r²SCAN run on ScTiCu₄Ga₂ [P4/mmm] finished: wavelength (dip in reflectance) = 530 nm, reflectance (dip in reflectance) = 37 %
r²SCAN run on Mg4GeSe5 [I4/m] (remark: doubtful: two programs disagree under PBEsol) finished: mean electronic relative permittivity = 9.571, long-wavelength refractive index (mean over directions) = 3.094
r²SCAN run on Cu₄Zn₅ [I4/mmm] finished: bulk modulus = 129 GPa
HSE06 run on TiPd₂Al [P6₃/mmc] (remark: doubtful: it includes the strain energy of another functional's geometry) finished: energy of formation = -0.80 eV/atom